NdPdGa (space group #62) by r2SCAN -> imaginary dielectric function ε2 (interband only) at 3 eV 9.9, imaginary dielectric function ε2 (interband only) at 5 eV 7.2
D019 Fe3Ga (space group #194) by r2SCAN -> R at λ = 450 nm 55 %, R at λ = 550 nm 58 %, R at λ = 633 nm 59 %, R at λ = 650 nm 60 %
VB3 (space group #38) by r2SCAN -> imaginary dielectric function ε2 (interband only) at 0.5 eV 67, imaginary dielectric function ε2 (interband only) at 0.75 eV 53, imaginary dielectric function ε2 (interband only) at 1 eV 45, imaginary dielectric function ε2 (interband only) at 1.25 eV 43, imaginary dielectric function ε2 (interband only) at 1.5 eV 29, imaginary dielectric function ε2 (interband only) at 2 eV 18
CrSeS (space group #186) by r²SCAN+rVV10 -> mean on-site interatomic force constant (IFC) for Cr 240 N/m, mean on-site interatomic force constant (IFC) for Se 138 N/m, mean on-site interatomic force constant (IFC) for S 156 N/m
La4CoN (space group #12) by r²SCAN+rVV10 -> E_f -0.47 eV atom⁻¹
InGaAl2P4 (space group #111), +1.6% uniaxial strain parallel to [001] by r2SCAN -> V/N 21.7 Å³/atom
Ca2SnBr6 (space group #166), 119Sn nuclear gamma resonance (NGR) spectrum by r²SCAN+rVV10 -> Sn isomer shift relative to CaSnO3 or SnO2 4.27 mm/s, nuclear quadrupole splitting of Sn -0.12 mm/s, tin electric field gradient (Vzz) 1.43 ×10²¹ V/m², EFG asymmetry parameter η at the Sn site 0.00
GeSi2N2 (space group #36) by HSE06 -> computed energy band gap 1.82 eV
AgCuSb (space group P4/nmm) by HSE12 -> V/N 18.9 Å³/atom
KTl2PrI6 (space group #146) by r²SCAN+rVV10 -> V/N 46.6 Å³/atom
PdSeO3 (space group #62) by r2SCAN -> average vibrational frequency of the palladium atoms 186 cm⁻¹, average vibrational frequency of the selenium atoms 251 cm⁻¹, average vibrational frequency of the oxygen atoms 448 cm⁻¹
orthorhombic LaTiO3 (space group #62) by r²SCAN+U -> n-type DOS effective mass 1.8 m_0, electron effective density of states (Nc) at 300 K 6.1e+19 cm^-3, ΔE to next CB (same spin) 0.28 eV, effective mass of holes 7.3 m_0, hole DOS effective mass 9.7 m_0, effective density of states in the valence band at 300 K 7.6e+20 cm^-3
KRbMgZn2Se4 (space group #8) by LDA -> average electron effective mass 0.18 m_0
1L-InSe on a Ta (111) electrode by r²SCAN+rVV10 (remark: the sheet didn't stay whole) -> ideal work of separation (unrelaxed) 5.50 J/m2, interlayer spacing at the contact 1.10 angstrom, contact work function 3.85 eV, E_vac(with sheet) − E_vac(without sheet) 1.52 eV
Hf3Ta2NbN6 (space group #156) by HSE06 -> electronic density of states near the Fermi level (within about 0.4 eV) 0.217 states/eV per atom
Ba2Mg5Ga3 (space group #72) by r2SCAN -> V/N 27.4 Å³/atom
(110) alpha-Zn3V2O8 surface by r2SCAN -> surface energy 0.78 J/m2
Ba4RhAsBrCl (space group #10), +1% uniaxial strain parallel to [010] by PBEsol -> energy difference ΔE with respect to the unstrained lattice 0.417 meV/atom, σ (uniaxial, tension positive) 0.390 GPa
Ca3RhPd2 (space group #65) by r2SCAN -> unscreened Drude plasma energy 4.21 eV, lowest principal unscreened plasma frequency 3.93 eV, lowest plasmon energy 9.98 eV, −ε1/ε2 at 633 nm 1.0, fraction of incident sunlight absorbed by an opaque specimen 32 %, luminous transmittance T_lum for a 10 nm thin film 43 %
Sr2CrPuO6 (space group P-1) by r²SCAN+U -> absolute value of the nuclear quadrupole coupling constant of chromium 1.38 MHz, highest NQR transition frequency for Cr 0.726 MHz
Mg4RhGe (space group #15) by r2SCAN -> minimum magnesium–rhodium bond distance d_min 2.61 angstrom, minimum magnesium–germanium bond distance d_min 2.74 angstrom
Zr2NiCu3Al2 (space group #156) by r2SCAN -> C11 254 GPa, C12 95.0 GPa, C13 87.0 GPa, C33 248 GPa, C44 69.5 GPa, C14 11.4 GPa
(0001) hexagonal CrSi2 surface, CrSi2-terminated, with CrSi2 beneath, from the bulk band edges by HSE06 -> surface ionization potential (IP) 4.16 eV
TiZnBi (space group I4/mmm) by LDA -> computed energy band gap 0.00 eV